Simulation summary

Compound	Space group	Theory	Shear modulus [GPa]	Young's modulus [GPa]	Poisson ratio	Density [g/cm³]	Hydrostatic bulk modulus [GPa]	Universal anisotropy index
Mn4ZrYGe4	P4/mmm	r2SCAN meta-GGA	48.9	125	0.28	6.66	92.4	0.11
Pd3PtIn2	Cmmm	r2SCAN meta-GGA	44.6	122	0.37	12.4	156	0.99